Simulation summary

Compound  Space group  System  Functional  Remark  Result
Ti₃AlB₄  Pmmm  neutral B vacancy (8-fold site), 32-atom simulation cell  DFT (r2SCAN)  -  mean outward shift of the defect site's first shell of neighbours 0.055 Å; largest shift of a host atom 0.057 Å
monolayer PdS2 on PtTe2  -  -  r²SCAN+rVV10  -  unrelaxed work of separation 0.296 J/m²; spacing 3.175 Å; work function of the contact 4.387 eV; change of vacuum level on adding the sheet 0.116 eV
Rh₁₁VO₁₈  P3  -  HSE06, on the structure from r²SCAN+U  -  electronic permittivity 8.52
Rb4CoSi2O7  P-1  -  r²SCAN+U  -  mean spins with what they induce (Co) 3 μB
amorphous MgSrO2 on GaN  -  -  dielectric-dependent PBE0  a learned potential made the glass  theoretical insulator gap 4.921 eV
VPt₆Sb  P4/mmm  -  DFT (r2SCAN)  -  mean Bader charge (V) 1.42 e; mean Bader charge (Pt) -0.40 e; mean Bader charge (Sb) 0.99 e
Ba₂LaIn₂Sb₄  C2/m  -  r²SCAN+rVV10  -  quadrupole coupling size (La) 34.6 MHz; highest NQR line (La) 7.37 MHz; field gradient Vzz (In) -7.11 ×10²¹ V/m²; field gradient's asymmetry (In) 0.81; quadrupole coupling size (In) 133 MHz; highest NQR line (In) 20.9 MHz
Li₄SrP₂  R3̄m  -  PBEsol on HSE06 bands + spin-orbit coupling  -  electron mobility at 300 K (mean over directions) 67.77 cm²/(V s); electron mobility at 300 K (in the basal plane) 58.61 cm²/(V s); electron mobility at 300 K (along c) 86.09 cm²/(V s); hole mobility at 300 K (mean over directions) 47.37 cm²/(V s); hole mobility at 300 K (in the basal plane) 58.41 cm²/(V s); hole mobility at 300 K (along c) 25.27 cm²/(V s)